First-principles data

compound & symmetry & theory & result \\
\hline
Nb3Cu & Cmmm & AM05 & unit-cell volume 129.8 Å³; number of atoms in the cell 8 \\
ordered Ge$_{1.25}$Si$_{1.75}$C & Pm & PET-OMAD-S (machine-learned potential) & unit-cell volume 246.1 Å³; number of atoms in the cell 16; volume per atom 15.38 Å³ \\